## La6Ni4N6SbP3 in Amm2
DFT-r2SCAN results
unit cell volume: 649.2 Å³
number of atoms in the cell: 40

## Cu16ZnGa15Se16S15At in P1
r²SCANh results
unit cell volume: 1311 Å³
number of atoms in the cell: 64

## SnPb3 in Pm-3m
LAK results
unit cell volume (4 atoms): 135.0 Å³

## HfPt5Zn in P4/mmm
DFT-r2SCAN results
unit cell volume (7 atoms): 113.5 Å³
volume per atom: 16.21 Å³

## AlGaN2 in P3m1
optB86b-vdW results
unit cell volume: 44.21 Å³
number of atoms in the cell: 4
volume per atom: 11.05 Å³

## Ag7PdF4 in P-3m1
DFT-r2SCAN results
unit cell volume (Z = 1): 175.4 Å³

## KAuSe in Pnma
PET-MAD-S 1.6 (machine-learned potential) results
unit cell volume: 396.5 Å³
number of atoms in the cell: 12
volume per atom: 33.04 Å³

## strontium niobium oxynitride (SrNbO2N) in I4/mcm
DFT-r2SCAN results
unit cell volume (Z = 4): 260.0 Å³
volume per atom: 13.00 Å³

## zinc aluminum selenide (ZnAl2Se4) in P-42m
DFT (LDA) results
unit cell volume: 159.1 Å³
number of formula units Z: 1

## Na3LaO2(O2) in P63/mmc
DFT-r2SCAN results
unit cell volume: 231.8 Å³
number of formula units Z: 2
volume per atom: 14.49 Å³

## Cs2U3Ge2O13 in R-3m
r²SCAN+U results
unit cell volume (hexagonal axes, 60 atoms): 1085 Å³

## V2Co3Al in P4/mmm
HISS results
remark: doubtful
unit cell volume: 74.45 Å³
number of atoms in the cell: 6

## La3GaO in Pm-3m
DFT-r2SCAN results
unit cell volume: 125.5 Å³
number of atoms in the cell: 5

## Mo2Br8Cl in C2/m
r²SCAN+U+rVV10 results
unit cell volume (22 atoms): 741.0 Å³

## BaAuZn2Ga in Imm2
MACE-MPA-0 (machine-learned potential) results
unit cell volume (Z = 2): 232.7 Å³

## Mg2Cu in Fm-3m
WC results
unit cell volume: 240.4 Å³
number of formula units Z: 4